Computed values

We ran r²SCAN+U+rVV10 on CsCaMn2Br8 (P-3) and found that its energy above hull (E_hull) is 106 meV/atom, its DOS at the Fermi level is 0.78 per eV per atom, its bare Sommerfeld coefficient is 22.1 mJ/(mol K²) and its ρ_calc is 3.89 g/cc. We ran r2SCAN on tetragonal Nb2CoRu5B2 (P4/mbm) and found that its energy above hull (E_hull) is 0.0 meV/atom, its cohesion energy is 6.54 eV per atom, its DOS at the Fermi level is 0.49 per eV per atom, its bare Sommerfeld coefficient is 11.5 mJ/(mol K²) and its ρ_calc is 10.13 g/cc. We ran r2SCAN on La2Pt2Au3 (C2/m) and found that its energy above hull (E_hull) is 55 meV/atom, its cohesion energy is 5.11 eV per atom, its DOS at the Fermi level is 0.38 per eV per atom, its bare Sommerfeld coefficient is 6.30 mJ/(mol K²), its ρ_calc is 13.54 g/cc and its formation enthalpy with spin-orbit coupling is -0.872 eV per atom. We ran r2SCAN on monoclinic RbUO3Cl (P2_1/m) and found that its S_vib(50 K) is 30.0 J/(mol K), its S_vib(100 K) is 73.8 J/(mol K), its S_vib(200 K) is 141.6 J/(mol K), its S_vib(298 K) is 189.6 J/(mol K), its S_vib(600 K) is 283.8 J/(mol K) and its S_vib(1000 K) is 357.6 J/(mol K).